Simulation summary

r2SCAN gives monoclinic Nd2V2O4(SeO3)4·H2O (space group No. 15) an abs(C_Q) for H of 0.282 MHz and a highest H NQR frequency of 0.219 MHz.
r2SCAN predicts that tetragonal Zr2CrPt (space group No. 123) has a Fermi-level DOS projected onto Zr 4d orbitals (per eV per Zr atom) of 0.56, a Fermi-level DOS projected onto Cr 3d orbitals (per eV per Cr atom) of 1.05 and a Fermi-level DOS projected onto Pt 5d orbitals (per eV per Pt atom) of 0.24.
HSE06 gives a pair made of a Zn dopant on an In site and the H interstitial (Zn_In–H_i) in bixbyite indium oxide (remark: shallow levels aren't counted) a max. stable charge state of 1 e and a q_min (most negative stable charge) of 0 e.
HSE06 predicts that a Te dopant on a Br site (TeBr) (next to 2 Mg and 1 Ni) in monoclinic Mg2NiBr6 (space group No. 12) (1 in 18) (remark: doubtful: it includes the strain energy of another functional's geometry) has an energy of substitution of 2.7 eV.
r²SCAN+rVV10 predicts that monoclinic Ba6N3Br2Cl (space group No. 12) has a calculated minimum direct band gap of 1.20 eV.
r2SCAN gives tetragonal Nb3IrRu2 (space group No. 123) a volume per atom of 16 Å^3/atom.
HSE06 predicts that SrMgF4 (space group P21) has a calculated minimum direct band gap of 9.04 eV.
PBEsol gives a neutral O vacancy (4-fold site) in LiNb2O4 (space group Pnnm) (28-atom cell) a mean radial shift ⟨Δr⟩ of the defect's first neighbours (negative if inward) of 0.073 Å and a maximum host-atom displacement of 0.280 Å.
r²SCAN+rVV10 predicts that orthorhombic gold(I) fluoride (AuF) (space group No. 62) (at 600 K) has a frequency at 50% cumulative lattice thermal conductivity of 64 cm^-1 and a frequency at 90% cumulative lattice thermal conductivity of 159 cm^-1.
r2SCAN predicts that HfTiRhIr (space group F-43m) has a first-neighbor distance r(Hf–Ir) of 2.76 Å and a first-neighbor distance r(Ti–Rh) of 2.76 Å.
r²SCAN+U gives tetragonal MgInCrO4 (space group No. 91) a per-axis rms displacement of Mg atoms from equilibrium at 298 K of 0.071 Å, a per-axis rms displacement of In atoms from equilibrium at 298 K of 0.065 Å, a per-axis rms displacement of Cr atoms from equilibrium at 298 K of 0.058 Å and a per-axis rms displacement of O atoms from equilibrium at 298 K of 0.070 Å.
r2SCAN predicts that monoclinic Sc2VCo2 (space group No. 15) has a ⟨q_Bader⟩(Sc) of 1.48 e, a ⟨q_Bader⟩(V) of 0.26 e and a ⟨q_Bader⟩(Co) of -1.61 e.